Computed values

When RuRh$_6$Ga in P4/mmm is calculated with r²SCAN, the interband ε$_2$ averaged over 800–2500 nm is 94.